compound  symmetry  system  theory  remark  result
MoPt2-type Pt2V(031) surface  -  -  r²SCAN  -  vacuum work function 4.94 eV
C12H14BiBr5N2  No. 14  -  r2SCAN+rVV10  -  me* 3.40 mₑ
PdIrTe6  R-3  -  r2SCAN+rVV10  -  interband contribution to ε2 at 0.5 eV 52; interband contribution to ε2 at 0.75 eV 52; interband contribution to ε2 at 1 eV 50; interband contribution to ε2 at 1.25 eV 44; interband contribution to ε2 at 1.5 eV 38; interband contribution to ε2 at 2 eV 28
Ba6Cl2EuF12  No. 174  -  HSE06  -  calculated E_gap 3.31 eV
Al2CrCu  No. 123  -  r²SCAN  -  interband contribution to ε2 at 0.5 eV 26; interband contribution to ε2 at 0.75 eV 36; interband contribution to ε2 at 1 eV 31; interband contribution to ε2 at 1.25 eV 27; interband contribution to ε2 at 1.5 eV 27; interband contribution to ε2 at 2 eV 26
I6PuRbTl2  No. 146  -  r2SCAN+U  -  convex hull distance ΔE_hull 22 meV per atom; mass density 4.98 g cm⁻³
Ti2VTe4  Cm  -  r²SCAN  -  mean net atomic charge of Ti from Bader analysis 1.39 e; mean net atomic charge of V from Bader analysis 1.09 e; mean net atomic charge of Te from Bader analysis -0.97 e
Au2Pd2Zr  No. 12  -  r²SCAN  -  average Bader volume of Zr 12.6 Å³; average Bader volume of Pd 16.9 Å³; average Bader volume of Au 19.2 Å³
Ag2Al2SSe3  No. 5  selenium vacancy, crystallographic site 2a located at 0, 0.71, 0  r2SCAN with HSE06 band edges  -  zero-phonon energy for hole capture at a centre of charge -1 2.08 eV; lattice relaxation energy for hole capture by the -1 charge state 0.28 eV; average phonon energy ⟨ħω⟩ for hole trapping at a defect of charge -1 27 meV; lower limit of the Huang-Rhys parameter for hole capture at q = -1 10.2; ΔEb (classical, nonradiative hole capture, q = -1) 2.93 eV; luminescence band maximum for radiative capture of a hole by the defect with charge -1 1.80 eV
tantalum pentoxide  No. 8  -  r²SCAN  -  C44 69.7 GPa; C55 85.2 GPa; C66 62.9 GPa; C15 -28.7 GPa; C25 20.6 GPa; C35 -37.6 GPa
F6FrNp  No. 148  -  r²SCAN  -  cell volume per atom 20.1 Å³/atom
Fm-3m NiSi2(111) on P3221 CaIr2P2(0001)  -  -  r2SCAN+rVV10 with HSE06 band edges  this method failed a lab check: a barrier's change between two metals on one substrate  electron injection barrier 0.312 eV; hole injection barrier 0.359 eV
La3Ta2O2N5  I4/mmm  -  r²SCAN  -  NN Ta–N separation 1.98 angstrom; NN Ta–O separation 2.23 angstrom; NN La–O separation 2.35 angstrom; NN La–N separation 2.59 angstrom
scandium digermanide  No. 63  -  r²SCAN  -  length of lattice vector a 3.874 angstrom; lattice parameter b 15.03 angstrom; c 3.788 angstrom; mass density 5.729 g cm⁻³; nearest-neighbor distance averaged over all atoms 2.681 angstrom; shortest bond length from Ge to its first coordination sphere 2.534 angstrom
BaCeI4  No. 15  -  r2SCAN+U  -  plasma energy ħω_p 0.43 eV; square root of the mean-square Fermi velocity 0.75 ×10⁵ m/s; ρ0 × λ 289 ×10⁻¹⁶ Ω m²; plasma frequency along the direction where it is lowest 0.03 eV; ωp,max 0.74 eV; resistivity × MFP along the best axis 97.6 ×10⁻¹⁶ Ω m²
AlBiCdTe  No. 160  -  PBEsol  -  formation energy from the elements -0.14 eV atom⁻¹
AlSb3Ti2  No. 115  -  r²SCAN  metallic, and in good metals electrons carry most of the heat  electronic heat conductivity λe at room temperature by the Wiedemann–Franz–Lorenz law 20 W m⁻¹ K⁻¹; bulk-to-shear modulus ratio 1.36; speed of sound (longitudinal) 5.42 km s⁻¹; speed of sound (transverse waves) 3.31 km s⁻¹; average elastic wave velocity vm 3.65 km s⁻¹; Debye temperature θD 398 K; minimum lattice thermal conductivity κ_min 0.90 W m⁻¹ K⁻¹
Ag3Pt5  No. 12  -  r²SCAN  -  width of the photon-energy range with hyperbolic dispersion 0.00 eV; mean imaginary dielectric constant ε₂ due to interband transitions at wavelengths of 800 to 2500 nm 57
Ni11O13Zn2  No. 71  -  r2SCAN+U  without LO-TO splitting  top zone-centre optical mode 571 1/cm
strontium  No. 194  -  r²SCAN  -  ρλ along the worst axis 43.9 ×10⁻¹⁶ Ω m²; degree of transport spin polarisation 43 %
β-NiO4U  -  -  r2SCAN+U  -  mean net atomic charge of Ni from Bader analysis 1.41 e; mean net atomic charge of U from Bader analysis 3.03 e; mean net atomic charge of O from Bader analysis -1.11 e
C4H7NO6  No. 14  -  r2SCAN+rVV10 shifted to the HSE06 gap  -  long-wavelength index of refraction 1.59; high-frequency dielectric constant 2.51; refractive index n (λ = 589 nm) 1.60; Δn (long-wavelength limit) 0.234; 589 nm birefringence 0.246; Abbe number 58
C2Hf4SbZn  No. 187  121Sb Mössbauer effect  r²SCAN  -  Sb isomer shift δ (vs. InSb) 0.23 mm/s; Mössbauer quadrupole coupling of antimony 9.62 mm/s; Vzz at the Sb nucleus -21.9 ×10²¹ V/m²; η of the EFG at Sb 0.00
NpPb2S4  No. 55  -  r2SCAN+rVV10  -  mh* along a 0.37 mₑ; effective hole mass along the crystallographic c axis 0.49 mₑ; hole mass along the b-axis 0.90 mₑ
AgPd2Te6  No. 12  -  r2SCAN+rVV10  -  Fermi-level density of states 0.44 per eV per atom
ErBiO4  C2/c  -  r2SCAN shifted to the HSE06 gap  4f levels left out  calculated offset of the absorption onset above the band gap 0.15 eV; absorption threshold for vertical transitions at α = 10 μm⁻¹ 3.05 eV; α at 589 nm (direct transitions only) 0.00 per μm; ideal solar conversion efficiency of a 0.5 micron thick PV cell without phonon-assisted absorption 14.7 %
Al2Cu4TiZn  No. 123  -  r²SCAN  -  ρλ along the worst axis 15.7 ×10⁻¹⁶ Ω m²
AlCu3Pt4  No. 139  (001) in-plane biaxial strain of -1%  r²SCAN  -  ε⊥ (normal to the (001) plane) 1.706 %
Br2Cl4IrRb2  No. 139  -  r2SCAN+rVV10  -  Cl 3p orbital occupancy per atom 5.5; band center ε_3p − EF of occupied Cl states -2.56 eV
Y12Fe6Al  Im-3  -  r²SCAN  -  number of interstitial electrons per formula unit 0.78
BaN3W  No. 14  -  r²SCAN  -  convex hull distance ΔE_hull 37 meV per atom; E_coh 5.67 eV atom⁻¹; mass density 7.19 g cm⁻³; formation energy E_f calculated with spin–orbit coupling (SOC) -0.781 eV atom⁻¹
Ge2NiPt  No. 26  -  r²SCAN  -  plasma energy ħω_p 4.33 eV; square root of the mean-square Fermi velocity 6.31 ×10⁵ m/s; ρ0 × λ 17.5 ×10⁻¹⁶ Ω m²; plasma frequency along the direction where it is lowest 3.43 eV; ωp,max 4.74 eV; resistivity × MFP along the best axis 14.7 ×10⁻¹⁶ Ω m²